[DFT (r2SCAN)] V2Ru3Zn in P4/mmm: resistivity times mean free path along worst axis = 140 ×10⁻¹⁶ Ω m², spin polarisation of current = 6 %
[DFT (r2SCAN)] Co6Nb5Ta2 in R-3m: resistivity times mean free path along worst axis = 26.9 ×10⁻¹⁶ Ω m²
[DFT (r2SCAN)] BiAu5Ba6 in Immm: resistivity times mean free path along worst axis = 36.1 ×10⁻¹⁶ Ω m²
[DFT (r2SCAN)] Y2Ir2Al in C2/c: resistivity times mean free path along worst axis = 44.2 ×10⁻¹⁶ Ω m²
[DFT (r2SCAN)] PtBa2Ge3 in Fmmm: resistivity times mean free path along worst axis = 70.7 ×10⁻¹⁶ Ω m²
[DFT (r2SCAN)] Y3Ir2Au in P4/mmm: resistivity times mean free path along worst axis = 15.7 ×10⁻¹⁶ Ω m²
[DFT (r2SCAN)] Pd4CaSi2 in P4_2/mnm: resistivity times mean free path along worst axis = 14.4 ×10⁻¹⁶ Ω m²
[DFT (r2SCAN)] Pt8NiMo2 in C2/m: resistivity times mean free path along worst axis = 15.6 ×10⁻¹⁶ Ω m², spin polarisation of current = -2 %